Simulation summary

At the SevenNet-l3i5 (machine-learned potential) level, Ir3Si in I4/mcm, no. 140 shows a unit-cell volume (Z = 4) of 224.7 Å³. According to MACE-MPA-0 (machine-learned potential), CuLi4AsF3 in P6/mmm, no. 191 has a unit-cell volume of 125.7 Å³, a number of atoms in the cell of 9 and a volume per atom of 13.96 Å³. According to r2SCAN+D3(BJ), monoclinic GaTe in C2/m, no. 12 has a unit cell volume (24 atoms) of 731.7 Å³ and a volume per atom of 30.49 Å³. At the GGA-PBEsol level, ZnNiSr2N in P4/mmm, no. 123 shows a volume of the conventional unit cell (5 atoms) of 102.1 Å³ and a volume per atom of 20.43 Å³. According to MACE-MPA-0 (machine-learned potential), FeVB8 in P2/m, no. 10 has a unit cell volume of 74.48 Å³ and a number of formula units Z of 1. According to r²SCAN, InSc2Ge in P21/m, no. 11 has a unit-cell volume of 173.0 Å³ and a number of atoms in the cell of 8. According to r²SCAN, Be2ScP2 in P-3m1, no. 164 has a unit-cell volume of 70.55 Å³ and a number of atoms in the cell of 5. According to HSE12s+SOC, Y3Ru2Al in P4/mmm has a unit-cell volume (6 atoms) of 125.0 Å³. According to r²SCAN, W2Ta5 in R-3m, no. 166 has a unit cell volume (hexagonal axes, 21 atoms) of 363.9 Å³ and a volume per atom of 17.33 Å³. At the r²SCAN level, GSO (Gd2SiO5) shows a unit cell volume of 414.4 Å³ and a number of atoms in the cell of 32. According to r²SCAN, Sc6CAs2 in P21/c, no. 14 has a cell volume V of 351.5 Å³, a number of atoms in the cell of 18 and a volume per atom of 19.53 Å³. According to r2SCAN+rVV10, Rb2ZrF6 in P-3m1 has a cell volume (9 atoms) of 149.6 Å³.